Simulation summary

r²SCAN+rVV10 run on AgCF3O3S [R-3, rhombohedral] finished: ⟨V_Bader⟩(Ag) = 16.8 Å³, ⟨V_Bader⟩(C) = 3.2 Å³, ⟨V_Bader⟩(S) = 5.0 Å³, ⟨V_Bader⟩(O) = 15.5 Å³, ⟨V_Bader⟩(F) = 15.9 Å³
r²SCAN0 run on AuCa2N [R-3m, rhombohedral] finished: computed lowest direct bandgap = 2.310 eV
DFT (r2SCAN) run on Bi2O2(SO4) [C2/c] finished: Bi root mean square displacement (1D RMSD) at 0 K = 0.033 Å, S root mean square displacement (1D RMSD) at 0 K = 0.042 Å, O root mean square displacement (1D RMSD) at 0 K = 0.063 Å
r²SCAN+rVV10 run on non-crystalline 59.6ZnO·28.1SnO2·8.4Ga2O3·3.9In2O3 (remark: a learned potential made the glass) finished: mass density (ρ) = 5.981 g/cc, tensile modulus = 104 GPa, average number of nearest neighbors per cation = 4.83, mean nearest-neighbour bond distance = 2.017 Å, formation energy per atom (E_form) = -1.71 eV/atom
r²SCAN+rVV10 run on BiGeSc4Te2 [P2/m, monoclinic] finished: shear elastic modulus = 43.8 GPa, tensile modulus = 109 GPa, Poisson ratio = 0.24, calculated density = 6.05 g/cc, bulk modulus B = 70.5 GPa, universal elastic anisotropy (A_U) = 0.57
DFT (r2SCAN) run on Fe8Nb3Y [P3m1, trigonal] finished: formation energy from the elements = 0.02 eV/atom
DFT (r2SCAN) run on AgSbS2 [Pnma] finished: energy above the convex hull = 16 meV/atom, cohesive energy (E_coh) = 3.08 eV/atom, calculated density = 5.10 g/cc, ΔH_f (incl. SOC) = -0.240 eV/atom; vs observed: AgSbS2 (miargyrite, C2/c): density = 5.25 g/cm³ (specific gravity of mineral); AgSbS2 (phase not stated): formation enthalpy = -103 kJ/mol, or -0.267 eV/atom (298 K, EMF)
r²SCAN+U run on Fe5La3O12 garnet finished: calculated density = 5.66 g/cc, formation energy ΔE_cp relative to the most competing phases = 17 meV/atom
DFT (r2SCAN) run on Co2VAl [Fm-3m], (111) surface finished: E_surf = 3.08 J/m^2
MACE-MPA-0 (machine-learned potential) run on ordered NbW0.5Mo0.5 [P4/mmm, tetragonal] finished: elastic stiffness constant C44 = 45.66 GPa, Poisson's ratio (Voigt–Reuss–Hill average) = 0.369, longitudinal wave velocity of the polycrystalline aggregate = 5.663 km/s, speed of sound (shear waves, polycrystal) = 2.581 km/s, θ_D from the mean sound velocity = 337.1 K
MS0 run on LaScOS2 [P4/nmm] finished: formation energy from the elements = -2.69 eV/atom
DFT (r2SCAN) run on CoNb6Ru [Pm-3, cubic] finished: compression modulus = 203 GPa
r²SCAN+rVV10 run on MoSSe [P-3m1, trigonal], 600 K finished: κ_L = 22 W/m-K, lattice thermal conductivity κ_l in the absence of isotopic disorder = 23 W/m-K, κ_L at 100 nm grain size = 13 W/m-K, lattice component of thermal diffusivity = 11 mm²/s, constant-volume heat capacity = 2.07 MJ/(m³ K), anharmonic phonon linewidth as a percentage of phonon frequency (weighted by heat capacity) = 0.53
r²SCAN, of the electrons alone, at long wavelengths run on CuBe3GaO5 [R3m] finished: birefringence magnitude = 0.244, refraction index = 2.067
r²SCAN shifted to the HSE06 gap run on AgCu2F5 [Cmcm, orthorhombic] finished: direct absorption onset at α = 1 μm⁻¹ = 3.20 eV, computed absorption edge offset above E_g = 0.06 eV, direct absorption onset at α = 10 μm⁻¹ = 3.72 eV, α at 589 nm (direct transitions only) = 0.00 per μm, ideal PCE at 0.5 μm absorber thickness (direct transitions only) = 2.3 %
hybrid DFT (HSE06) run on Na2CuPuCl8 [P-1] finished: computed band gap = 2.23 eV
DFT (r2SCAN) run on Na2BaBe2F8 [R-3m] (remark: doubtful) finished: hole effective mass m_h* harmonically averaged over directions = 3.933 mₑ
DFT (r2SCAN) run on GaNiRhZn [Pmmm, orthorhombic] finished: Ni-3d N(E_F) per eV per Ni atom = 0.24, Rh-4d N(E_F) per eV per Rh atom = 0.33, Zn-3d N(E_F) per eV per Zn atom = 0.008, Ga-4s N(E_F) per eV per Ga atom = 0.049, Ga-4p N(E_F) per eV per Ga atom = 0.18
DFT (r2SCAN) run on F6InZn [R-3, rhombohedral] finished: phonon contribution to the Helmholtz free energy (T = 50 K) = 46 meV/atom, phonon contribution to the Helmholtz free energy (T = 100 K) = 44 meV/atom, phonon contribution to the Helmholtz free energy (T = 200 K) = 29 meV/atom, phonon contribution to the Helmholtz free energy (T = 600 K) = -105 meV/atom, phonon contribution to the Helmholtz free energy (T = 1000 K) = -310 meV/atom
DFT (r2SCAN) run on TaZnZr2 [P4/mmm, tetragonal] finished: main component V_zz of the EFG tensor at Zr = 4.52 ×10²¹ V/m², zirconium electric field gradient (EFG) asymmetry parameter = 0.00, magnitude of C_Q(Zr) = 19.2 MHz, highest-frequency Zr NQR line = 5.77 MHz, main component V_zz of the EFG tensor at Ta = 21.1 ×10²¹ V/m², tantalum electric field gradient (EFG) asymmetry parameter = 0.00
r²SCAN+rVV10 with HSE06 band edges run on P6/mmm TaB2(10-12) on Pm-3m KZnF3(100) (remark: this method failed a lab check: a barrier's change between two metals on one substrate) finished: n-type Schottky barrier height = 2.89 eV, p-type Schottky barrier height = 3.49 eV
DFT (r2SCAN) run on ZrCoSi [Pnma], +2.4% biaxial strain in the (010) plane finished: DOS near E_F (about ±0.4 eV) = 0.675 states/eV per atom, strain energy per atom = 15.70 meV/atom, average of the two in-plane principal stresses (tension taken as positive) = 6.843 GPa
r²SCAN+rVV10 run on Cl8H2KRe [P-1, triclinic] finished: size of the spin moment per rhenium atom with spin-orbit interaction included = 1.14 Bohr magnetons
r²SCAN+rVV10 run on Ag2I4Zn [I-42m, tetragonal] finished: average electron effective mass = 0.27 mₑ